First-principles data

formula  symmetry  method  result
orthorhombic Be₂HgTe₃  #31  r2SCAN+rVV10  unit cell volume 621.1 Å³; number of atoms in the cell 24
Fe2OsAl  F-43m  r2SCAN  unit cell volume 206.2 Å³; number of atoms in the cell 16
CuAsSe  P-3m1  PBEsol  unit cell volume (6 atoms) 126.3 Å³; volume per atom 21.06 Å³
tetragonal In₄BP₅  #119  AM05  unit cell volume 452.6 Å³; number of formula units Z 2